Simulation summary

AlErP₂O₈ (I4̄m2, No. 119); DFT (PBEsol); cell volume (Z = 2) 252.2 Å³
Zn₂CoSi (P1, No. 1); r2SCAN meta-GGA; unit-cell volume 989.6 Å³; number of formula units Z 20; volume per atom 12.37 Å³
Cu₂USi₂ (I4/mmm, No. 139); r2SCAN meta-GGA; volume of the unit cell (Z = 2) 158.9 Å³; volume per atom 15.89 Å³
magnesium indium sulfide (R3̄m, No. 166); rev-vdW-DF2; volume of the conventional unit cell (hexagonal axes) 503.6 Å³; number of formula units Z 3; volume per atom 23.98 Å³
RhRuHf₂ (Pmma, No. 51); r2SCAN meta-GGA; volume of the conventional unit cell 136.1 Å³; number of formula units Z 2
ordered CdSe₀.₂₅S₀.₂₅Te₀.₅ (I4̄, No. 82); DFT (PBEsol); volume of the unit cell 482.6 Å³; number of atoms in the cell 16
AlIn₂PSb₂ (F222, No. 22); PET-OMAD-S (machine-learned potential); volume of the conventional unit cell (24 atoms) 557.9 Å³
MnSrCl₄ (I4₁/a, No. 88); r2SCAN+U; unit cell volume (Z = 4) 634.8 Å³; volume per atom 26.45 Å³
ZnWNbTa (I4/mmm, No. 139); PET-OMat-S (machine-learned potential); unit cell volume 268.4 Å³; number of atoms in the cell 16
Fe₃Cu₃Ge₂S₁₀ (P1, No. 1); r2SCAN meta-GGA; cell volume V (18 atoms) 355.0 Å³
Zr₂HfSiO₈ (C2/m, No. 12); DFT (PBEsol); unit cell volume (24 atoms) 272.1 Å³
LiCr2O4 (P21/c); PBE+U; unit cell volume 137.1 Å³; number of formula units Z 2